DFT results

PBE gives FeCo2Pt3 (C2/m) a unit cell volume (Z = 2) of 164.2 Å³ and a volume per atom of 13.68 Å³.
PBEsol predicts that TiVNi2Si4 (I4/mmm) has a unit cell volume of 192.6 Å³ and a number of formula units Z of 2.
r²SCAN gives ThPaPt2 (P21/c) a unit cell volume (Z = 4) of 375.8 Å³ and a volume per atom of 23.49 Å³.
r²SCAN gives eta-Ti₃N₂ a unit cell volume (hexagonal axes) of 171.1 Å³ and a number of atoms in the cell of 15.
r2SCAN+rVV10 gives tetragonal Ba₂Sr₂Bi₂Se (I4/mmm, No. 139) a unit cell volume (14 atoms) of 584.9 Å³.
revTPSS predicts that tetragonal Hf₄AgGa (I422, No. 97) has a unit cell volume (12 atoms) of 234.3 Å³.
r2SCAN+U gives tetragonal Cs₃MnO₄ (I4̄2m, No. 121) a unit cell volume of 382.2 Å³ and a number of atoms in the cell of 16.
PBEsol gives orthorhombic YSc₃Sb₃Te (Imma, No. 74) a unit cell volume of 820.4 Å³ and a number of atoms in the cell of 32.
r²SCAN gives hexagonal VNi₃ (P6₃/mmc, No. 194) a unit cell volume (Z = 2) of 87.12 Å³.
optB88-vdW predicts that cubic CdZnGa₄O₈ (F4̄3m, No. 216) has a unit cell volume of 640.6 Å³ and a number of formula units Z of 4.
LDA predicts that Al5Sb4As (R-3m) has a unit cell volume (hexagonal axes) of 655.1 Å³ and a number of formula units Z of 3.
r²SCAN predicts that monoclinic Th₂Ir₂Pt₄Ga (C2/m, No. 12) has a unit cell volume (Z = 2) of 335.0 Å³ and a volume per atom of 18.61 Å³.